Calculations on Ag2MnGaS4 [I-4] with r²SCAN yield a volume scaling exponent of the magnetic moment of 0.56 and a bulk modulus B of 65.8 GPa.